Calculated properties

- Sc2Pd9Au (space group P4/mmm, no. 123): r2SCAN Vzz(Sc) -0.28 ×10²¹ V/m², EFG asymmetry (Sc) 0.00, modulus of the scandium nuclear quadrupole coupling e²Qq/h 1.50 MHz, highest-frequency Sc NQR line 0.320 MHz
- (100) RbNa2TaSe4 surface (space group I-42m, no. 121), 11.3 Å thick: HSE06 theoretical bandgap energy 2.8 eV
- MnCoRh4Ga2 (space group P4/mmm, no. 123): r2SCAN imaginary part of the interband dielectric function at 0.5 eV 16, imaginary part of the interband dielectric function at 0.75 eV 17, imaginary part of the interband dielectric function at 1 eV 25, imaginary part of the interband dielectric function at 1.25 eV 30, imaginary part of the interband dielectric function at 1.5 eV 31, imaginary part of the interband dielectric function at 2 eV 25
- (110) LaYAl2 surface (space group P4/mmm, no. 123), 10.3 Å thick: HSE06 (remark: doubtful: it includes the strain energy of another functional's geometry) γ_surf 1.0 J m-2
- Sc4GeS3 (space group I4/mmm): r2SCAN phonon-limited resistivity at room temperature along the most conductive direction (r2SCAN, with any spin-orbit correction) 21.37 μΩ·cm
- RbLiSiF6 (space group P312), neutral O interstitial, 27-atom cell, from the pure elements: r2SCAN formation energy 2.6 eV
- SnNbTe2 (space group P-6m2, no. 187): r2SCAN+rVV10 mean Bader charge on tin atoms 0.24 e, mean Bader charge on niobium atoms 1.10 e, mean Bader charge on tellurium atoms -0.67 e
- CsSnGaF6 (space group P1, no. 1): r2SCAN isotropic shear modulus μ (Hill approximation) 11.66 GPa, Hill-averaged Young's modulus 29.61 GPa, isotropic Poisson ratio (VRH) 0.269, longitudinal sound velocity vl (polycrystalline) 2.897 km/s, transverse acoustic velocity vT in polycrystalline form 1.627 km/s, Debye temperature from elastic constants 204.8 K
- Ca2AuGe (space group P4/mmm, no. 123): r2SCAN Vzz(Ca) -1.04 ×10²¹ V/m², EFG asymmetry (Ca) 0.11, modulus of the calcium nuclear quadrupole coupling e²Qq/h 1.03 MHz, highest-frequency Ca NQR line 0.221 MHz, Vzz(Ge) 10.7 ×10²¹ V/m², EFG asymmetry (Ge) 0.00
- Mn6NiRh5 (space group Immm, no. 71): r2SCAN theoretical bandgap energy 0.0 eV
- zircon-type thulium phosphate: r2SCAN number of electrons in occupied 5d states per Tm atom 1.2, centre of gravity of the occupied Tm 5d states with respect to the top of the valence band -3.48 eV, number of electrons in occupied 3p states per P atom 1.0, centre of gravity of the occupied P 3p states with respect to the top of the valence band -5.11 eV, number of electrons in occupied 2p states per O atom 5.0, centre of gravity of the occupied O 2p states with respect to the top of the valence band -2.67 eV
- BeZnSi2P4 (space group Aem2, no. 39): vdW-DF3-opt1 (remark: doubtful: it includes the strain energy of another functional's geometry) E_form -0.3 eV/atom
- Ta10Ga6N (space group P-31m, no. 162): r2SCAN highest phonon frequency ω_max 487 cm⁻¹, centroid of the phonon DOS 182 cm⁻¹, Debye characteristic temperature from the first moment of the phonon spectrum 350 K, widest gap in the phonon density of states 177 cm⁻¹, ZPVE 33.9 meV/atom, gravimetric heat capacity at constant volume (298 K) 0.175 J/g·K
- K3Cu2NiBr9 (space group C2/m, no. 12): r2SCAN+U+rVV10 modulus of the nickel nuclear quadrupole coupling e²Qq/h 31.6 MHz, highest-frequency Ni NQR line 15.8 MHz
- zirconium germanate (space group I41/a, no. 88): the RPA on formation and cohesion (on r2SCAN's orbitals) (remark: from hcp Zr) ΔEf^RPA -2.82 eV/atom
- La2Au3ZnGe4 (space group P-4m2, no. 115): r2SCAN DOS at the Fermi level 0.29 per eV per atom